Task: estimate the optB86b-vdW result for PbB2O3F2 (space group P31m).
Answer: unit-cell volume 83.31 Å³ and number of formula units Z 1

Q: What does PBEsol give for CuPdRhHf (space group Pmmm, orthorhombic)?
A: The unit cell volume (4 atoms) is 58.20 Å³.

Q: What does r2SCAN+rVV10 give for Rh<sub>5</sub>Sc<sub>2</sub>P<sub>2</sub> (space group P4/mmm, tetragonal)?
A: The unit-cell volume is 132.7 Å³ and the number of atoms in the cell is 9.

Q: What does r2SCAN give for Al<sub>2</sub>Zn<sub>15</sub>La<sub>2</sub> (space group R-3m, rhombohedral)?
A: The unit cell volume (hexagonal axes) is 935.9 Å³, the number of formula units Z is 3 and the volume per atom is 16.42 Å³.

Task: estimate the r2SCAN result for InZn<sub>2</sub>Ag (space group Cm, monoclinic).
Answer: unit cell volume 144.5 Å³ and number of atoms in the cell 8

Q: What does r2SCAN+rVV10 give for KHgI3 (space group Pna21)?
A: The cell volume V (20 atoms) is 811.6 Å³.

Task: estimate the PET-MAD-S 1.6 (machine-learned potential) result for AuCa<sub>2</sub>N (space group R3m, rhombohedral).
Answer: volume of the unit cell (hexagonal axes, 12 atoms) 241.3 Å³

Q: What does r2SCAN+rVV10 give for MoHfS<sub>2</sub>Te<sub>2</sub> (space group P-6m2, hexagonal)?
A: The unit cell volume is 142.8 Å³ and the number of atoms in the cell is 6.

Q: What does PBEsol give for CuSCN (copper(I) thiocyanate) (space group Pbca, orthorhombic)?
A: The unit cell volume (Z = 8) is 505.0 Å³ and the volume per atom is 15.78 Å³.

Task: estimate the PBEsol result for Ti2NbWN2 (space group P4mm).
Answer: unit cell volume (Z = 1) 72.36 Å³

Task: estimate the HSE06+D3 result for Y<sub>2</sub>CI<sub>2</sub> (space group R-3m, rhombohedral).
Answer: unit cell volume (hexagonal axes) 382.5 Å³, number of formula units Z 3 and volume per atom 25.50 Å³

Q: What does r2SCAN give for antiperovskite PbSr<sub>3</sub>N?
A: The unit cell volume is 145.1 Å³, the number of formula units Z is 1 and the volume per atom is 29.01 Å³.

Q: What does CHGNet 0.3.0 (machine-learned potential) give for B<sub>5</sub>PAsSb<sub>3</sub> (space group R3m, rhombohedral)?
A: The unit-cell volume (hexagonal axes, 30 atoms) is 479.7 Å³.

Q: What does r2SCAN give for Al<sub>2</sub>LaSi<sub>2</sub> (space group P-3m1, trigonal)?
A: The unit cell volume is 108.9 Å³, the number of atoms in the cell is 5 and the volume per atom is 21.78 Å³.

Q: What does r2SCAN+SOC give for AgAuCl<sub>6</sub> (space group P312, trigonal)?
A: The unit-cell volume is 189.9 Å³ and the number of atoms in the cell is 8.

Q: What does TM give for Sb<sub>2</sub>Te<sub>5</sub> (space group Fdd2, orthorhombic)?
A: The cell volume V is 2168 Å³ and the number of atoms in the cell is 56.